We ran rev-vdW-DF2 on BiS3Sb2ScTe3 (space group Pm) and found that its ΔEf is -0.58 eV atom⁻¹.
We ran PBEsol on PtAg (space group P-6m2) and found that its ΔEf is -0.03 eV atom⁻¹.
We ran r²SCAN on Al10La2Ni (space group I4/mmm) and found that its ΔEf is -0.42 eV atom⁻¹.
We ran r2SCAN+rVV10 on Al3Bi4InK2Na2Sb12 (space group Pm) and found that its ΔEf is -0.25 eV atom⁻¹.
When Mo6Co7 (space group R-3m) is calculated with PET-OMat-S (machine-learned potential), the ΔEf is -0.03 eV atom⁻¹.
We ran r²SCAN on Ir2LaNbTa (space group I-4m2) and found that its ΔEf is -0.66 eV atom⁻¹.
When KO4S (space group P-1) is calculated with HSE06 (remark: doubtful: it relaxed to a cell whose proportions differ from the given one's by over 8%), the ΔEf is -1.58 eV atom⁻¹. Experimentally, it has a formation enthalpy of -458.3 kcal/mol for K2S2O8, or -1.656 eV/atom (298 K).
We ran r2SCAN+rVV10 on C8H6ClNO3 (space group P43) and found that its ΔEf is -0.24 eV atom⁻¹.
We ran r²SCAN on Ca2Cl6InK (space group R3) and found that its ΔEf is -2.29 eV atom⁻¹.
When BaO3 (space group Aea2) is calculated with r²SCAN, the ΔEf is -1.47 eV atom⁻¹.
When CoGe2Sc2 (space group C2/m) is calculated with r²SCAN, the ΔEf is -0.76 eV atom⁻¹.
When O7ReY3 (space group C2221) is calculated with r²SCAN, the ΔEf is -3.22 eV atom⁻¹.
We ran r²SCAN on the random-alloy phase of AgIn0.367Ga0.633O2 (space group R-3m) and found that its ΔEf is -1.34 eV atom⁻¹.
When B3H4Na3O8 (space group Cc) is calculated with r²SCAN, the ΔEf is -1.99 eV atom⁻¹.
We ran r²SCAN on BiMg5 (space group Cmmm) and found that its ΔEf is -0.06 eV atom⁻¹.
When C20H4F10O6 (space group P21/c) is calculated with r2SCAN+rVV10, the ΔEf is -0.60 eV atom⁻¹.
When Sr3Ni2Ge4 (space group C2/m) is calculated with r²SCAN, the ΔEf is -0.58 eV atom⁻¹.
When AtCuO6Sr2 (space group C2/m) is calculated with r²SCAN, the ΔEf is -1.63 eV atom⁻¹.
When C2NRe6 (space group P-62m) is calculated with r²SCAN, the ΔEf is -0.09 eV atom⁻¹.
When HgZnSe2 (space group P3m1) is calculated with vdW-DF3-opt1, the ΔEf is -0.37 eV atom⁻¹.
We ran PBEsol on AgCu2LiO4 (space group Pmm2) and found that its ΔEf is -0.72 eV atom⁻¹.
We ran r²SCAN on Cs4Np3O12Pb (space group Im-3m) and found that its ΔEf is -2.62 eV atom⁻¹.
When Ga9Ni2Tb3 (space group Immm) is calculated with r²SCAN, the ΔEf is -0.63 eV atom⁻¹.
When In3LiSb2Te2 (space group P-4m2) is calculated with LDA (remark: doubtful: it includes the strain energy of another functional's geometry), the ΔEf is -0.32 eV atom⁻¹.